Q: What does r²SCAN+rVV10 give for CaTe8Ti4 [R-3m]?
A: The calculated bandgap is 0.00 eV.

Q: What does HSE06 give for C12H11NO7 [P-1]?
A: The calculated bandgap is 3.60 eV.